Simulation summary

Cs8Ta8Si8TeS39 (P1) / HSEsol / cell volume: 1659 Å³ / number of formula units Z: 1
lanthanum titanium tungsten sulfide (La2TiWS6) (P-1) / r2SCAN+rVV10 / cell volume: 1670 Å³ / number of atoms in the cell: 80
Fe2AlSe2 (I4/mmm) / revTPSS / cell volume: 172.2 Å³ / number of formula units Z: 2
LiYPt2Ge2 (P-3m1) / r2SCAN / cell volume: 105.3 Å³ / number of atoms in the cell: 6
palmierite-type Ba3V2O8 / r2SCAN / cell volume (hexagonal axes): 620.3 Å³ / number of formula units Z: 3 / volume per atom: 15.91 Å³
magnesium cadmium oxide (Mg15CdO16) (Im-3m) / HSE06 / cell volume: 611.2 Å³ / number of formula units Z: 2
Dy-Hg compound DyHg7 (I4/mmm) / r2SCAN / cell volume: 380.8 Å³ / number of formula units Z: 2
Mn-Al compound Mn3Al (I4/mmm) / PET-OMat-S (machine-learned potential) / cell volume (Z = 2): 99.82 Å³
Zr4P2Se3S (Pm) / HSE06+D3(BJ) / cell volume (10 atoms): 205.8 Å³
WMoAl10 (P312) / EAM (force field) / cell volume: 203.8 Å³ / number of formula units Z: 1
MoSiGe (I4mm) / r2SCAN+rVV10 / cell volume (Z = 2): 84.61 Å³
RuVO4 (Cmmm) / PBEsol / cell volume: 118.6 Å³ / number of atoms in the cell: 12 / volume per atom: 9.887 Å³
Zr-Ti-Co-Pd compound ZrTiCoPd (P4mm) / EAM (force field) (remark: doubtful: it relaxed to a cell whose proportions differ from the given one's by over 8%) / cell volume (4 atoms): 66.61 Å³
lutetium scandium chloride (LuScCl6) (R-3) / r2SCAN / cell volume (hexagonal axes): 616.6 Å³ / number of formula units Z: 3
rubidium niobium chloride (RbNbCl6) (R-3) / r2SCAN+rVV10 / cell volume (hexagonal axes, Z = 3): 642.5 Å³ / volume per atom: 26.77 Å³
GeS (Pmc21) / r2SCAN+rVV10 / cell volume (Z = 16): 668.8 Å³
chalcopyrite CuAlSe2 (I-42d) / SCAN / cell volume: 342.9 Å³ / number of formula units Z: 4 / volume per atom: 21.43 Å³
A15 Nb3Sn (Pm-3n) / r2SCAN / cell volume (8 atoms): 149.0 Å³
Li6TaNb4VCo6Al6 (P1) / PET-OMat-S (machine-learned potential) / cell volume: 321.8 Å³ / number of formula units Z: 1 / volume per atom: 13.41 Å³
titanium platinum germanide (TiPtGe) (P-6m2) / HSE06 / cell volume: 45.57 Å³ / number of atoms in the cell: 3 / volume per atom: 15.19 Å³
HfN (P-62m) / r2SCAN / cell volume: 76.43 Å³ / number of atoms in the cell: 6
LiBSnO4 (I-4) / MACE-MPA-0+D3(BJ) (machine-learned potential) / cell volume: 154.6 Å³ / number of atoms in the cell: 14
Ba2MgAl2Sb4 (C2/m) / r2SCAN+rVV10 / cell volume: 553.1 Å³ / number of atoms in the cell: 18
Ti4Nb4W4CoCu3 (P-43m) / r2SCAN / cell volume: 248.5 Å³ / number of atoms in the cell: 16